First-principles data

## Y3BiO7 (Cmcm)
r²SCAN results
static dielectric constant: 21.4

## Li₂GaBTe₄ (#82)
PBEsol results
static dielectric constant: 9.9

## Sr₃HfV₂O₉ (#5)
r²SCAN+U and HSE06 results
static dielectric constant: 49.7

## Ca₄O₃S (#121), at 12 GPa
PBEsol results
static dielectric constant: 10.4

## LaPS₄ (#142)
r²SCAN and r²SCAN+rVV10 results
static dielectric constant: 9.5

## alpha-B₂O₃
r²SCAN results
static dielectric constant: 4.9
observed: B2O3 (amorphous): static permittivity 3.2 (trace sodium oxide impurity)

## HfTi2Pt4Sb4 (I-42m)
r²SCAN results
static dielectric constant: 20.7